Crystal; Space group; Theory; Specific heat capacity at 300 K [J/(g K)]
AgCd2InS4; I-42m; r2SCAN+rVV10; 0.321